Computed values

orthorhombic ordered W₀.₅Mo₀.₅ in Cmmm; r²SCAN; √⟨u²⟩ per Cartesian component for W at 298 K: 0.047 Å; √⟨u²⟩ per Cartesian component for Mo at 298 K: 0.049 Å